Calculated properties

crystal; space group; method; result
MgTiZn2 intermetallic; No. 225; HSE12; "unit-cell volume 257.5 Å³; number of formula units Z 4"
Ca4RuIn; C2/c; DFT (r2SCAN); "unit-cell volume (Z = 4) 694.3 Å³; volume per atom 28.93 Å³"
L21 SnTiPd2; -; rev-vdW-DF2; "unit-cell volume 265.3 Å³; number of formula units Z 4"
In3SiSn4; Cmmm; DFT (PBEsol); "unit-cell volume 398.3 Å³; number of atoms in the cell 16; volume per atom 24.89 Å³"